Calculations on Rh3P3ICl5 [P31m] with LDA yield a unit cell volume of 240.0 Å³, a number of atoms in the cell of 12 and a volume per atom of 20.00 Å³.
Calculations on chromous orthosilicate (Cr₂SiO₄) [Fddd, orthorhombic] with PBE0 yield a unit cell volume (56 atoms) of 622.7 Å³.
Calculations on MgAl2HfO6 [R32] with r2SCAN+rVV10 yield a unit cell volume (hexagonal axes) of 278.7 Å³ and a number of atoms in the cell of 30.
Calculations on Sr₂Ag₂ZrSe₂S₃ [C2/m, monoclinic] with PBEsol yield a unit cell volume of 457.2 Å³ and a number of atoms in the cell of 20.
With PBE, we obtain for TiTaAl2 [P3m1] a unit cell volume of 205.9 Å³ and a number of atoms in the cell of 12.
With PBE0, we obtain for Lu₈InAl₇O₂₄ [P1̄, triclinic] a unit cell volume of 822.4 Å³ and a number of formula units Z of 2.
Calculations on MoPt₃ [I4/mmm, tetragonal] with SCAN+rVV10 yield a unit cell volume of 117.3 Å³ and a number of atoms in the cell of 8.
With PET-OMat-S (machine-learned potential), we obtain for monoclinic NiTi a unit cell volume of 54.91 Å³ and a number of formula units Z of 2.
Calculations on rock-salt CaS [Fm-3m] with PBE yield a unit cell volume of 186.8 Å³ and a number of formula units Z of 4.
Calculations on gallium(III) antimonide (GaSb) [Cmcm, orthorhombic] with rev-vdW-DF2 yield a unit cell volume of 197.8 Å³ and a number of formula units Z of 4.
Calculations on Cr₄GaSiC₂ [P6̄m2, hexagonal] with PBEsol yield a unit cell volume (8 atoms) of 84.15 Å³ and a volume per atom of 10.52 Å³.
Calculations on TiW₇ [Im3̄m, cubic] with PBEsol yield a unit cell volume (Z = 2) of 249.6 Å³.
Calculations on Ti₃BPb [Pm3̄m, cubic] with r²SCAN yield a unit cell volume of 81.62 Å³ and a number of atoms in the cell of 5.
Calculations on double half-Heusler Ti₂FeNiSb₂ with r²SCAN yield a unit cell volume (Z = 4) of 406.6 Å³ and a volume per atom of 16.94 Å³.
Calculations on BaPdO₃ [Pm3̄m, cubic] with r²SCAN yield a unit cell volume of 66.80 Å³ and a number of formula units Z of 1.
With HSE06, we obtain for Zr₃RuLiZn [I4/mmm, tetragonal] a unit cell volume (24 atoms) of 431.5 Å³.
Calculations on Ag2MnCrSe4 [R3m] with r2SCAN+rVV10 yield a unit cell volume (hexagonal axes, Z = 3) of 506.9 Å³.
With LDA, we obtain for MgCdHgS₃ [Cm, monoclinic] a unit cell volume (Z = 2) of 285.8 Å³ and a volume per atom of 23.81 Å³.
Calculations on C15 NaPt₂ [Fd3̄m, cubic] with SevenNet-l3i5 (machine-learned potential) yield a unit cell volume of 437.4 Å³ and a number of formula units Z of 8.
Calculations on Al₂NBr [P6̄m2, hexagonal] with r2SCAN+rVV10 yield a unit cell volume (Z = 2) of 158.3 Å³.
Calculations on Ti₈Co₁₆Ga₃Ge₄C₂ [R3̄m, rhombohedral] with r²SCAN yield a unit cell volume (hexagonal axes, Z = 3) of 1173 Å³.
Calculations on MgSc₂Pd₃ [P4/mmm, tetragonal] with AM05 yield a unit cell volume of 101.4 Å³ and a number of formula units Z of 1.
Calculations on ordered In₀.₂Ga₀.₈P₀.₂As₀.₈ [Imm2, orthorhombic] with PBEsol yield a unit cell volume of 463.3 Å³ and a number of atoms in the cell of 20.
Calculations on La3BiTe2 [Cmmm] with r2SCAN+rVV10 yield a unit cell volume of 830.4 Å³, a number of atoms in the cell of 24 and a volume per atom of 34.60 Å³.